Calculated properties

| formula | symmetry | theory | result |
|---|---|---|---|
| Y₃CoAl₃Si₂ | P6̄2m, no. 189 | r2SCAN meta-GGA | elastic constant (C11) 180 GPa; elastic constant (C12) 47.6 GPa; elastic constant (C13) 63.8 GPa; elastic constant (C33) 198 GPa; elastic constant (C44) 106 GPa |
| ZrF₄·3H₂O | P1̄, no. 2 | r²SCAN+rVV10 | elastic constant (C44) 38.9 GPa; elastic constant (C55) 20.4 GPa; elastic constant (C66) 10.4 GPa; elastic constant (C14) 4.3 GPa; elastic constant (C15) 0.6 GPa; elastic constant (C16) 3.6 GPa |